We ran r2SCAN with HSE06 band edges on an Ar interstitial defect in 4H-SiC (Δμ at the growth limit of lowest defect ΔHf) and found that its E_form at the VBM (q = +2) is 11.64 eV, its E_form at the VBM (q = +1) is 13.06 eV and its E_form at the VBM (q = 0) is 14.95 eV.

When a La-on-Sr substitution in SrRa2Se3 in P-3m1, #164 (Δμ at the growth limit of lowest defect ΔHf) is calculated with r2SCAN+rVV10 with HSE06 band edges, the E_form at the VBM (q = +1) is -2.47 eV and the E_form at the VBM (q = 0) is 0.44 eV.

We ran r2SCAN with HSE06 band edges on a Mg-on-Cu substitution in stannite-type InZn2CuS4 (Δμ at the growth limit of lowest defect ΔHf) and found that its E_form at the VBM (q = +1) is -0.80 eV and its E_form at the VBM (q = 0) is 1.22 eV.

We ran r2SCAN with HSE06 band edges on a Zr-on-Y substitution in YBiP2O8 in I-4m2, #119 (Δμ at the growth limit of lowest defect ΔHf) and found that its E_form at the VBM (q = +1) is -2.37 eV and its E_form at the VBM (q = 0) is 2.10 eV.

When a C-on-O substitution in ULi4O5 in I4/m, #87 (Wyckoff site 2b, x = 0, y = 0, z = 0.5, growth conditions minimizing the defect formation energy) is calculated with r2SCAN with HSE06 band edges, the E_form at the VBM (q = +4) is -3.30 eV, the E_form at the VBM (q = +3) is -1.74 eV, the E_form at the VBM (q = +1) is 3.35 eV, the E_form at the VBM (q = 0) is 5.80 eV, the E_form at the VBM (q = -1) is 8.62 eV and the E_form at the VBM (q = -2) is 11.69 eV.

When a H interstitial defect in tri-alpha-PbO2-type Ta2ZnO6 (Δμ at the growth limit of lowest defect ΔHf) is calculated with r2SCAN with HSE06 band edges (remark: further charges may be stable), the E_form at the VBM (q = +1) is -2.64 eV and the E_form at the VBM (q = -1) is 6.41 eV.

We ran r2SCAN+rVV10 with HSE06 band edges on a Hg-on-Zn antisite in ZnHgSe2 in I-42d, #122 (Δμ at the growth limit of lowest defect ΔHf) and found that its E_form at the VBM (q = +2) is 0.70 eV and its E_form at the VBM (q = 0) is 0.17 eV.

When W on S's site in WS2 in P-6m2 (site 2h at 1/3 2/3 0.08, in the growth that favours it most) is calculated with r2SCAN+rVV10 with HSE06 band edges, the E_form at the VBM (q = +1) is 4.23 eV, the E_form at the VBM (q = 0) is 5.03 eV and the E_form at the VBM (q = -1) is 6.80 eV.

When a Bi-on-Pb substitution in Ti2ZrPb3O9 in Pmm2, #25 (1a site (0, 0, 0), most favorable growth conditions for the defect) is calculated with r2SCAN with HSE06 band edges (remark: further charges may be stable), the E_form at the VBM (q = +1) is -1.84 eV.

When a vacancy on the O sublattice in TiO2(B) in C2/m, #12 (4i, frac. coords. 0.13 0 0.5, growth conditions minimizing the defect's E_form) is calculated with r2SCAN with HSE06 band edges (remark: further charges may be stable), the E_form at the VBM (q = +2) is -5.96 eV and the E_form at the VBM (q = +1) is -1.99 eV.

We ran r2SCAN with HSE06 band edges on La on Sr's site in Ba2SrSeO6 in Fm-3m (in the growth that favours it most) and found that its E_form at the VBM (q = +1) is -1.69 eV.

When a Mn-on-Cu substitution in VCu3Se4 in P-43m, #215 (Δμ at the growth limit of lowest defect ΔHf) is calculated with r2SCAN with HSE06 band edges, the E_form at the VBM (q = +1) is 0.04 eV, the E_form at the VBM (q = -1) is 1.63 eV and the E_form at the VBM (q = -2) is 3.36 eV.

When a S-on-Si antisite in Ac3Si2S8I in C2/c, #15 (Δμ at the growth limit of lowest defect ΔHf) is calculated with r2SCAN+rVV10 with HSE06 band edges (remark: further charges may be stable), the E_form at the VBM (q = +2) is 0.16 eV, the E_form at the VBM (q = +1) is 1.34 eV, the E_form at the VBM (q = 0) is 2.62 eV, the E_form at the VBM (q = -1) is 4.48 eV, the E_form at the VBM (q = -2) is 6.43 eV and the E_form at the VBM (q = -3) is 9.02 eV.

We ran r2SCAN+rVV10 with HSE06 band edges on F on S's site in MgGa2Se2S2 in R-3m (in the growth that favours it most) and found that its E_form at the VBM (q = +1) is -0.07 eV and its E_form at the VBM (q = -1) is 3.34 eV.

We ran r2SCAN with HSE06 band edges on Li on Be's site in Be5Te3Se2 in I-4m2 (site 2a at 0 0 0, in the growth that favours it most) and found that its E_form at the VBM (q = 0) is 1.02 eV and its E_form at the VBM (q = -1) is 1.13 eV.

When an Al-on-Hf substitution in 1T-HfS2 in P-3m1, #164 (Δμ at the growth limit of lowest defect ΔHf) is calculated with r2SCAN+rVV10 with HSE06 band edges (remark: further charges may be stable), the E_form at the VBM (q = +1) is 1.54 eV and the E_form at the VBM (q = -1) is 1.72 eV.

When a Sr-on-Sn antisite in SnSrO3 in Imma, #74 (Δμ at the growth limit of lowest defect ΔHf) is calculated with r2SCAN with HSE06 band edges (remark: further charges may be stable; The perfect crystal gains by a distortion that a defect or a carrier set off in another calculation, so it is probably unstable at 0 K, and these numbers are for the undistorted form), the E_form at the VBM (q = 0) is 4.98 eV, the E_form at the VBM (q = -1) is 5.54 eV and the E_form at the VBM (q = -2) is 6.98 eV.

When a vacancy on the O sublattice in Ti2PbO6 in C2/m, #12 (4i site at (0.35, 0, 0.89), in equilibrium with the host's decomposition products) is calculated with r2SCAN with HSE06 band edges (remark: further charges may be stable), the E_form at the VBM (q = +2) is -2.68 eV, the E_form at the VBM (q = +1) is -0.49 eV and the E_form at the VBM (q = 0) is 1.72 eV.

When O on As's site in MgGa2SiAs4 in I-42m (in the growth that favours it most) is calculated with r2SCAN with HSE06 band edges (remark: further charges may be stable), the E_form at the VBM (q = +1) is 1.78 eV, the E_form at the VBM (q = -1) is 4.07 eV and the E_form at the VBM (q = -2) is 5.93 eV.

We ran r2SCAN with HSE06 band edges on a vacancy on the Hf sublattice in rutile HfO2 in P4_2/mnm, #136 (Δμ at the growth limit of lowest defect ΔHf) (remark: further charges may be stable) and found that its E_form at the VBM (q = +1) is 7.02 eV, its E_form at the VBM (q = 0) is 8.34 eV, its E_form at the VBM (q = -1) is 9.54 eV, its E_form at the VBM (q = -2) is 11.30 eV and its E_form at the VBM (q = -4) is 13.21 eV.

When a vacancy on the Te sublattice in HgTe in P3_221, #154 (Δμ at the growth limit of lowest defect ΔHf) is calculated with r2SCAN+rVV10 with HSE06 band edges (remark: further charges may be stable), the E_form at the VBM (q = +2) is 0.35 eV, the E_form at the VBM (q = 0) is 0.72 eV, the E_form at the VBM (q = -1) is 1.56 eV and the E_form at the VBM (q = -2) is 2.16 eV.

We ran r2SCAN with HSE06 band edges on a Li interstitial defect in β-Cs2I4O11 (atomic chemical potentials pinned by the products of host decomposition) (remark: further charges may be stable) and found that its E_form at the VBM (q = +1) is -0.23 eV.

When Te on Sb's site in Ca3SbBO3 in P63/mmc (in the growth that favours it most) is calculated with r2SCAN with HSE06 band edges, the E_form at the VBM (q = +1) is -1.10 eV, the E_form at the VBM (q = 0) is 1.52 eV and the E_form at the VBM (q = -1) is 4.46 eV.

We ran r2SCAN+rVV10 with HSE06 band edges on a H interstitial defect in Rb3GePSe7 in P-1, #2 (Δμ at the growth limit of lowest defect ΔHf) (remark: further charges may be stable) and found that its E_form at the VBM (q = +1) is 0.47 eV and its E_form at the VBM (q = -1) is 2.90 eV.

When a H interstitial defect in V2HfO7 in Pa-3, #205 (Δμ at the growth limit of lowest defect ΔHf) is calculated with r2SCAN with HSE06 band edges, the E_form at the VBM (q = +1) is -2.38 eV, the E_form at the VBM (q = 0) is 0.96 eV and the E_form at the VBM (q = -1) is 5.88 eV.

We ran r2SCAN+rVV10 with HSE06 band edges on a Ba-on-Li antisite in BaLiAs in P-6m2, #187 (Δμ at the growth limit of lowest defect ΔHf) and found that its E_form at the VBM (q = +1) is 0.79 eV, its E_form at the VBM (q = 0) is 2.01 eV and its E_form at the VBM (q = -1) is 3.45 eV.

When an Al-on-Zn substitution in stannite ZnCu2SiTe4 (Δμ at the growth limit of lowest defect ΔHf) is calculated with r2SCAN+rVV10 with HSE06 band edges (remark: further charges may be stable), the E_form at the VBM (q = +1) is 0.17 eV and the E_form at the VBM (q = 0) is 1.19 eV.

When N on Zn's site in MgZn2N2 in P-3m1 (in equilibrium with the phases into which the crystal would decompose) is calculated with r2SCAN with HSE06 band edges (remark: further charges may be stable), the E_form at the VBM (q = +3) is 1.59 eV, the E_form at the VBM (q = +1) is 2.50 eV, the E_form at the VBM (q = 0) is 2.86 eV, the E_form at the VBM (q = -1) is 3.73 eV, the E_form at the VBM (q = -2) is 5.21 eV and the E_form at the VBM (q = -3) is 7.14 eV.

When a Ce-on-Ag substitution in Al2Ag2Se3S in C2, #5 (Δμ at the growth limit of lowest defect ΔHf) is calculated with r2SCAN with HSE06 band edges, the E_form at the VBM (q = +3) is 0.38 eV, the E_form at the VBM (q = +2) is -0.18 eV, the E_form at the VBM (q = +1) is 1.54 eV, the E_form at the VBM (q = 0) is 3.80 eV and the E_form at the VBM (q = -1) is 6.73 eV.

We ran r2SCAN with HSE06 band edges on N vacancy in wurtsalt ZnZrN2 in P3m1 (site 1c at 2/3 1/3 0.19, in equilibrium with the phases into which the crystal would decompose) (remark: further charges may be stable) and found that its E_form at the VBM (q = +3) is -1.42 eV, its E_form at the VBM (q = +2) is -0.67 eV, its E_form at the VBM (q = +1) is 0.19 eV, its E_form at the VBM (q = 0) is 2.68 eV and its E_form at the VBM (q = -2) is 8.22 eV.

We ran r2SCAN with HSE06 band edges on a C-on-O substitution in ZnSe2O5 in Pbcn, #60 (4c site (0, 0.43, 0.25), in equilibrium with the host's decomposition products) (remark: further charges may be stable) and found that its E_form at the VBM (q = +2) is 2.60 eV, its E_form at the VBM (q = +1) is 4.02 eV, its E_form at the VBM (q = 0) is 6.32 eV and its E_form at the VBM (q = -1) is 8.87 eV.

We ran r2SCAN+rVV10 with HSE06 band edges on Ba on Sr's site in rock-salt SrSe in Fm-3m (in the growth that favours it most) and found that its E_form at the VBM (q = 0) is 0.28 eV.